Simulation summary

DFT (r2SCAN) predicts that Ga2Al (space group P4/mmm) has a N(EF) of 0.41 per eV per atom.

DFT (r2SCAN) predicts that Y3IrAg2In3 (space group P-62m) has a N(EF) of 0.70 per eV per atom.

DFT (r2SCAN) predicts that Chevrel-phase BiMo₆Se₈ has a N(EF) of 0.47 per eV per atom.

DFT (r2SCAN) predicts that A15 Nb₃Pt has a N(EF) of 1.36 per eV per atom.

DFT (r2SCAN) gives NaZn₄Sb₃ (sodium zinc antimonide) (space group P6₃/mmc, no. 194) a N(EF) of 0.041 per eV per atom.

r2SCAN+rVV10 gives AuSb2 (space group Pnnm) a N(EF) of 0.44 per eV per atom.

DFT (r2SCAN) gives Mn₅Co₆Si (manganese cobalt silicide) (space group Immm, no. 71) a N(EF) of 0.49 per eV per atom.

DFT (r2SCAN) gives TbIr₂B₂ (terbium iridium boride) (space group Fddd, no. 70) a N(EF) of 0.41 per eV per atom.

DFT (r2SCAN) predicts that Zr4CuN2 (space group Cmcm) has a N(EF) of 0.40 per eV per atom.

DFT (r2SCAN) predicts that La₂Co₃Ge₅ (lanthanum cobalt germanide) (space group Ibam, no. 72) has a N(EF) of 0.55 per eV per atom.

DFT (r2SCAN) gives Pt₂B (platinum boride) (space group Pnma, no. 62) a N(EF) of 0.31 per eV per atom.

DFT (r2SCAN) predicts that MgGa₅O₈ (magnesium gallium oxide) (space group F-43m, no. 216) has a N(EF) of 0.088 per eV per atom.

DFT (r2SCAN) gives DyNi10Si2 (space group P4/nmm) a N(EF) of 0.73 per eV per atom.

DFT (r2SCAN) predicts that La4CuGa (space group P21/m) has a N(EF) of 0.89 per eV per atom.

DFT (r2SCAN) predicts that intermetallic LaNbSn₃ (space group P6₃/mmc, no. 194) has a N(EF) of 0.33 per eV per atom.

DFT (r2SCAN) gives LaYAl (space group P-6m2) a N(EF) of 0.95 per eV per atom.

DFT (r2SCAN) predicts that PtGe₂ (platinum germanide) (space group P2₁/c, no. 14) has a N(EF) of 0.40 per eV per atom.

DFT (r2SCAN) gives Hf5In2C3 (space group R-3m) a N(EF) of 0.21 per eV per atom.

DFT (r2SCAN) predicts that intermetallic RhPd₂Zn₃Ga₃ (space group P-62m, no. 189) has a N(EF) of 0.44 per eV per atom.

r2SCAN+rVV10 predicts that CuMnFeTe3 (space group P21/m) has a N(EF) of 0.34 per eV per atom.

DFT (r2SCAN) gives intermetallic Sr₂PdPt₃In₄ (space group P-4m2, no. 115) a N(EF) of 0.47 per eV per atom.

DFT (r2SCAN) gives CoNiSb₄ (cobalt nickel antimonide) (space group P2/m, no. 10) a N(EF) of 0.26 per eV per atom.

DFT (r2SCAN) predicts that intermetallic WMoCr (space group P3m1, no. 156) has a N(EF) of 0.45 per eV per atom.

DFT (r2SCAN) predicts that intermetallic HfAu₄Al₂ (space group R-3m, no. 166) has a N(EF) of 0.47 per eV per atom.

DFT (r2SCAN) predicts that intermetallic Sc₅CoIr₄ (space group P4/mmm, no. 123) has a N(EF) of 0.22 per eV per atom.

DFT (r2SCAN) gives intermetallic Pt₂Ag₄Au₃ (space group C2/m, no. 12) a N(EF) of 0.33 per eV per atom.

r2SCAN+rVV10 predicts that Ag₇Te₃Se (space group Cm, no. 8) has a N(EF) of 0.39 per eV per atom.

DFT (r2SCAN) gives Zr₂SnP (zirconium tin phosphide) (space group R3m, no. 160) a N(EF) of 0.46 per eV per atom.

DFT (r2SCAN) predicts that Sr₂IrGe₂ (strontium iridium germanide) (space group C2/m, no. 12) has a N(EF) of 0.51 per eV per atom.

DFT (r2SCAN) gives Mg₂Ir₅GeB₂ (space group P4/mbm, no. 127) a N(EF) of 0.12 per eV per atom.

DFT (r2SCAN) gives La₂Rh₃PdSi₄ (lanthanum rhodium palladium silicide) (space group P-4m2, no. 115) a N(EF) of 0.72 per eV per atom.

DFT (r2SCAN) predicts that Pd₄Te (palladium telluride) (space group P-42₁c, no. 114) has a N(EF) of 0.40 per eV per atom.